Simulation summary

1. Fe$_6$Ge$_2$Si [P$\bar{6}$2m]: r²SCAN mean vibrational wavenumber of the Fe sublattice 198 cm-1, mean vibrational wavenumber of the Ge sublattice 189 cm-1, mean vibrational wavenumber of the Si sublattice 377 cm-1
2. LaMnNiGe2 [I-4m2], (103) surface, ending in half a plane of Mn over Ni: r²SCAN WF 3.54 eV